Simulation summary

Calculations on Zn₄Au₃CuLa₂ [P4̄m2] with r²SCAN yield a Drude plasma frequency of 4.52 eV, a r.m.s. Fermi speed of 4.55 ×10⁵ m/s, a resistivity–mean free path product (ρλ) of 12.1 ×10⁻¹⁶ Ω m², a smallest principal plasma frequency of 3.57 eV, a Drude plasma energy (maximum over directions) of 4.92 eV and a figure of merit ρλ along the optimal transport axis of 9.99 ×10⁻¹⁶ Ω m².

With r²SCAN, we obtain for Ga₃Zr₅ [P6₃/mcm] a DOS at the Fermi level of 0.63 per eV per atom.

Calculations on MoNb₂TaTi [P2₁/m] with r²SCAN yield a DOS at the Fermi level (SOC included) of 1.05 per eV per atom.

Calculations on Ta₂Si [I4/mcm] with r²SCAN yield a real part of the dielectric function at 633 nm of 8.0 and an imaginary dielectric function ε2(633 nm) of 22.